DFT results

PBE0 gives Sr on La's site next to interstitial H in hexagonal La2O3 (P-3m1) (remark: the host may rearrange around Sr_La–H_i(+1)) an E(+1/0) - E$_{VBM}$ of 0.97 eV. r²SCAN with HSE06 band edges gives a H interstitial in HP3-SiS$_2$ an E(+1/-1) - E$_{VBM}$ of 2.59 eV and an E$_{CBM}$ - E(+1/-1) of 1.62 eV. HSE06 predicts that an O-for-P substitution in Na3As-type Li$_3$P has an E(+1/0) - E$_{VBM}$ of 1.27 eV and an E$_{CBM}$ - E(+1/0) of 0.04 eV. HSE06 gives a native As interstitial in chalcopyrite AlGaAs$_2$ (remark: further charges may be stable) an E(+1/-1) - E$_{VBM}$ of 0.91 eV and an E$_{CBM}$ - E(+1/-1) of 1.17 eV. r²SCAN with HSE06 band edges gives a native Sc interstitial in ScY$_3$O$_6$ (Cmc2$_1$) (remark: further charges may be stable) an E(+3/+2) - E$_{VBM}$ of 3.66 eV, an E$_{CBM}$ - E(+3/+2) of 1.73 eV, an E(+2/+1) - E$_{VBM}$ of 4.49 eV and an E$_{CBM}$ - E(+2/+1) of 0.90 eV. r²SCAN with HSE06 band edges gives an Er-for-Al substitution in AlN (remark: 4f levels left out) an E(+1/0) - E$_{VBM}$ of 0.44 eV and an E$_{CBM}$ - E(+1/0) of 5.16 eV. HSE06 predicts that a N-for-Te substitution in CdMgTe$_2$ (Cm) (2a position with (x, y, z) = (0.81, 0, 0.93)) (remark: further charges may be stable) has an E(+1/-1) - E$_{VBM}$ of 0.25 eV and an E$_{CBM}$ - E(+1/-1) of 2.14 eV. HSE06 predicts that S on Cd's site in Cd4SeS3 (Pmn21) (site 2a at 0 0.82 0.48) has an E(-1/-2) - E$_{VBM}$ of 1.86 eV and an E$_{CBM}$ - E(-1/-2) of 0.18 eV.